Computed values

With DFT (r2SCAN), we obtain for solid Pd$_2$In$_3$ a volume change on forming from the elements of -8.15 %, a heat of formation of -270.5 kJ/mol, an energy above competing phases of -20.5 kJ/mol, a Young's modulus of 117 GPa, a bulk modulus of 106 GPa and a shear modulus of 44 GPa.